DFT results

formula, symmetry, system, theory, electronic heat capacity coefficient γ [mJ/(mol K²)], experiment
Ag3Ni, #129, -, PBEsol+DMFT, 9.968, -
Fe3GeTe2, P63/mmc, -, PBEsol+DMFT, 124.80, -
NbTaSc2Ge2, -, "(001)-oriented film, thickness t ≈ 15 Å", PBEsol+DMFT, 19.758, -
1T-TiSe2, #164, -, PBEsol+DMFT, 1.713, -
NiNb3, #223, -, PBEsol+DMFT, 11.672, -
HfCoGa5, P4/mmm, -, PBEsol+DMFT, 6.097, -
Mn2ZnC, R-3m, -, PBEsol+DMFT, 59.20, -
AgRu2Y4, -, "(0001)-oriented film, roughly 8 angstroms thick, using the ordered phase's crystallographic axes, outermost yttrium atoms replaced by gadolinium", PBEsol+DMFT, 8.134, -
Ag3NiPt2, #12, lattice parameters set to Pt2NiCu3 values, PBEsol+DMFT, 9.180, -
Ti2Se3, #11, -, PBEsol+DMFT, 6.015, -
Nb2TaSi6, #24, ordered I212121 structure with 67% unlike-atom pairs, PBEsol+DMFT, 8.208, -
Ru2ScKO6, #44, -, PBEsol+DMFT, 70.48, -
Cr7MnW4Ge2Si2, #42, -, PBEsol+DMFT, 77.23, -
β-Nb2C, P-31m, -, PBEsol+DMFT, 2.655, "NbC0.5 (alloy, orthorhombic): Sommerfeld coefficient = 0.839 mJ/(mol K²)"
Ga2CuIr2CrTi2, #115, -, PBEsol+DMFT, 43.048, -
ReMoTiS6, #8, at 1.5 gigapascals, PBEsol+DMFT, 4.599, -